DFT results

Ti3FeAl3Si2 (P-62m) was studied in DFT (r2SCAN), where its Si 3p orbital occupancy per atom equals 3.2 and its occupied Si 3p band centre relative to EF equals -3.85 eV.

La2Ru4Ge3P (P4mm, no. 99) was studied in DFT (r2SCAN), where its Ge 4s orbital occupancy per atom equals 1.3, its occupied Ge 4s band centre relative to EF equals -9.26 eV, its Ge 4p orbital occupancy per atom equals 2.7, its occupied Ge 4p band centre relative to EF equals -3.44 eV, its P 3p orbital occupancy per atom equals 3.4 and its occupied P 3p band centre relative to EF equals -4.70 eV.

Zr2GaGe3 (Amm2, no. 38) was studied in DFT (r2SCAN), where its Zr 4d orbital occupancy per atom equals 3.2, its occupied Zr 4d band centre relative to EF equals -2.36 eV, its Ga 4s orbital occupancy per atom equals 1.1, its occupied Ga 4s band centre relative to EF equals -6.28 eV, its Ga 4p orbital occupancy per atom equals 2.1 and its occupied Ga 4p band centre relative to EF equals -3.51 eV.

Within r2SCAN+U+rVV10, CoPtCl6 (C2/c) is found to have a Co 3d orbital occupancy per atom of 7.2, an occupied Co 3d band center relative to the valence band maximum of -2.87 eV, a Pt 5d orbital occupancy per atom of 8.0, an occupied Pt 5d band center relative to the valence band maximum of -3.60 eV, a Cl 3p orbital occupancy per atom of 5.4 and an occupied Cl 3p band center relative to the valence band maximum of -2.26 eV.

Within DFT (r2SCAN), Ca3Y2UN6 (C2/m, no. 12) is found to have an Y 4d orbital occupancy per atom of 1.5, an occupied Y 4d band center relative to the valence band maximum of -1.66 eV, a U 6d orbital occupancy per atom of 2.0, an occupied U 6d band center relative to the valence band maximum of -2.26 eV, a U 5f orbital occupancy per atom of 2.6 and an occupied U 5f band center relative to the valence band maximum of -0.95 eV.

Within DFT (r2SCAN), Y7In3N2 (Cmmm, no. 65) is found to have a N 2p orbital occupancy per atom of 4.1 and an occupied N 2p band centre relative to EF of -3.93 eV.

Within DFT (r2SCAN), Sc4Ni2PtZn (R-3m) is found to have a Zn 3d orbital occupancy per atom of 9.9 and an occupied Zn 3d band centre relative to EF of -7.47 eV.

Ti4Mo3Pt (Pmmm, no. 47) was studied in DFT (r2SCAN), where its Ti 3d orbital occupancy per atom equals 2.8, its occupied Ti 3d band centre relative to EF equals -1.59 eV, its Mo 4d orbital occupancy per atom equals 5.5, its occupied Mo 4d band centre relative to EF equals -1.67 eV, its Pt 5d orbital occupancy per atom equals 8.8 and its occupied Pt 5d band centre relative to EF equals -4.18 eV.

Within DFT (r2SCAN), CaPt2GaAl (I-4m2, no. 119) is found to have a Pt 5d orbital occupancy per atom of 9.1, an occupied Pt 5d band centre relative to EF of -3.79 eV, a Ga 4s orbital occupancy per atom of 1.2, an occupied Ga 4s band centre relative to EF of -7.06 eV, a Ga 4p orbital occupancy per atom of 2.3 and an occupied Ga 4p band centre relative to EF of -4.04 eV.

Ba2PdGe (Amm2, no. 38) was studied in DFT (r2SCAN), where its Ge 4p orbital occupancy per atom equals 3.9 and its occupied Ge 4p band centre relative to EF equals -1.63 eV.

Within DFT (r2SCAN), CaAuGa2Al (Imm2, no. 44) is found to have an Al 3p orbital occupancy per atom of 2.2 and an occupied Al 3p band centre relative to EF of -3.74 eV.

Within DFT (r2SCAN), Ba2Pd6SbTe (C2/m) is found to have a Ba 5p orbital occupancy per atom of 6.0, an occupied Ba 5p band centre relative to EF of -13.80 eV, a Pd 4d orbital occupancy per atom of 9.5, an occupied Pd 4d band centre relative to EF of -2.77 eV, a Sb 5s orbital occupancy per atom of 1.5 and an occupied Sb 5s band centre relative to EF of -10.36 eV.

Within r2SCAN+U, KNiGa2(PO4)3·2H2O (C2/c, no. 15) is found to have an O 2p orbital occupancy per atom of 5.0 and an occupied O 2p band center relative to the valence band maximum of -3.16 eV.

LaCoAl6 (P4/mmm, no. 123) was studied in DFT (r2SCAN), where its La 5d orbital occupancy per atom equals 2.3, its occupied La 5d band centre relative to EF equals -2.25 eV, its La 4f orbital occupancy per atom equals 0.2, its occupied La 4f band centre relative to EF equals -1.35 eV, its Co 3d orbital occupancy per atom equals 8.1 and its occupied Co 3d band centre relative to EF equals -1.38 eV.

Hf3PdPt2ZnIn2 (Amm2, no. 38) was studied in DFT (r2SCAN), where its Zn 3d orbital occupancy per atom equals 9.9, its occupied Zn 3d band centre relative to EF equals -7.37 eV, its In 5s orbital occupancy per atom equals 1.1, its occupied In 5s band centre relative to EF equals -6.47 eV, its In 5p orbital occupancy per atom equals 2.5 and its occupied In 5p band centre relative to EF equals -3.18 eV.

K2As2P (Fmmm, no. 69) was studied in r2SCAN+rVV10, where its K 3p orbital occupancy per atom equals 6.0, its occupied K 3p band center relative to the valence band maximum equals -14.76 eV, its As 4s orbital occupancy per atom equals 1.7, its occupied As 4s band center relative to the valence band maximum equals -10.86 eV, its As 4p orbital occupancy per atom equals 3.7 and its occupied As 4p band center relative to the valence band maximum equals -3.04 eV.

LaY5Al6 (Immm, no. 71) was studied in DFT (r2SCAN), where its Al 3p orbital occupancy per atom equals 2.1 and its occupied Al 3p band centre relative to EF equals -2.14 eV.

Within DFT (r2SCAN), Sc5Ni4Ru (P4/mmm, no. 123) is found to have a Sc 3d orbital occupancy per atom of 1.9, an occupied Sc 3d band centre relative to EF of -2.18 eV, a Ni 3d orbital occupancy per atom of 8.9, an occupied Ni 3d band centre relative to EF of -2.06 eV, a Ru 4d orbital occupancy per atom of 7.6 and an occupied Ru 4d band centre relative to EF of -2.09 eV.

Within r2SCAN+rVV10, C10H9BrN4S (P-1, no. 2) is found to have a C 2p orbital occupancy per atom of 2.7, an occupied C 2p band center relative to the valence band maximum of -5.26 eV, a H 1s orbital occupancy per atom of 0.7, an occupied H 1s band center relative to the valence band maximum of -6.11 eV, a N 2p orbital occupancy per atom of 3.1 and an occupied N 2p band center relative to the valence band maximum of -5.24 eV.

Na3N (Pnma, no. 62) was studied in DFT (r2SCAN), where its N 2p orbital occupancy per atom equals 4.6 and its occupied N 2p band centre relative to EF equals -0.58 eV.

Cs2HgZn2Cl6 (P-1, no. 2) was studied in r2SCAN+rVV10, where its Cs 5p orbital occupancy per atom equals 6.0, its occupied Cs 5p band center relative to the valence band maximum equals -6.82 eV, its Hg 5d orbital occupancy per atom equals 10, its occupied Hg 5d band center relative to the valence band maximum equals -3.89 eV, its Zn 3d orbital occupancy per atom equals 10 and its occupied Zn 3d band center relative to the valence band maximum equals -5.65 eV.

Within DFT (r2SCAN), MgGaSn (I4mm, no. 107) is found to have a Sn 5p orbital occupancy per atom of 2.7 and an occupied Sn 5p band centre relative to EF of -3.40 eV.

Within r2SCAN+U, BaYCo4O7 (Cc, no. 9) is found to have a Ba 5p orbital occupancy per atom of 5.9, an occupied Ba 5p band center relative to the valence band maximum of -12.10 eV, an Y 4d orbital occupancy per atom of 1.2, an occupied Y 4d band center relative to the valence band maximum of -3.63 eV, a Co 3d orbital occupancy per atom of 7.1 and an occupied Co 3d band center relative to the valence band maximum of -3.31 eV.

Within r2SCAN+rVV10, Eu5Bi3 (P6_3/mcm, no. 193) is found to have a Eu 5d orbital occupancy per atom of 1.4, a Eu 4f orbital occupancy per atom of 6.9, an occupied Eu 4f band centre relative to EF of -0.32 eV, a Bi 6s orbital occupancy per atom of 1.5, an occupied Bi 6s band centre relative to EF of -10.68 eV and a Bi 6p orbital occupancy per atom of 3.7.